First-principles data

crystal  space group  case  method  remark  result
W2Mo2S5Te3  No. 156  under uniaxial strain of -1.6% in the [11-20] direction  r2SCAN+D3(BJ)  -  E_strained − E_unstrained 3.331 meV atom⁻¹; axial stress under uniaxial loading (tensile positive) -3.251 GPa
SiO2  I-42d  +3% uniaxial strain along [110]  BKS (force field)  doubtful  E_strained − E_unstrained 3.973 meV atom⁻¹; axial stress under uniaxial loading (tensile positive) 2.618 GPa
In2Al5GaTe4S4  No. 8  under biaxial strain of +3.6% in the (100) plane, other dimensions fixed  PET-OMAD-S+D3(BJ) (machine-learned potential)  -  E_strained − E_unstrained 17.43 meV atom⁻¹; mean in-plane stress σ∥ (positive = tensile) 2.903 GPa
HfS2 (hafnium(IV) sulfide)  No. 166  uniaxially strained by +1% along [0001], zero transverse strain  vdW-DF-C09  -  E_strained − E_unstrained 0.291 meV atom⁻¹; axial stress under uniaxial loading (tensile positive) 0.400 GPa
Ga4P2AsSb  No. 156  (0001) biaxial strain, ε = -1.5%  SevenNet-l3i5 (machine-learned potential)  -  E_strained − E_unstrained 4.157 meV atom⁻¹; mean in-plane stress σ∥ (positive = tensile) -1.950 GPa